{"compound": "CeHf2N4", "space_group": "Cmcm", "method": "DFT-r2SCAN", "interband absorption edge [eV]": 0.97, "solar absorptance of an opaque sample [%]": 63, "luminous transmittance T_lum for a 10 nm thin film [%]": 34, "spectral width of the indefinite-permittivity range [eV]": 0.00, "mean imaginary part of the interband dielectric function from 800 to 2500 nm": 2.6}